First-principles data

CaBaSi (P-62m, No. 189)
functional: r²SCAN
mean atoms-in-molecules (AIM) basin volume for Ba: 31.3 Å3
mean atoms-in-molecules (AIM) basin volume for Ca: 17.7 Å3
mean atoms-in-molecules (AIM) basin volume for Si: 50.6 Å3